Simulation summary

Calculations on F4SnZn (P1) with r²SCAN yield a C_V at 50 K of 36.6 J/(mol K), a C_V at 100 K of 76.2 J/(mol K), a C_V at 200 K of 117.6 J/(mol K), a C_V at 298 K of 132.6 J/(mol K), a C_V at 600 K of 145.2 J/(mol K) and a C_V at 1000 K of 148.2 J/(mol K). With r²SCAN+rVV10, we obtain for GdFe(CN)6·4H2O (Cmcm) a C_V at 50 K of 78 J/(mol K), a C_V at 100 K of 177 J/(mol K), a C_V at 200 K of 317 J/(mol K), a C_V at 298 K of 390 J/(mol K), a C_V at 600 K of 484 J/(mol K) and a C_V at 1000 K of 541 J/(mol K).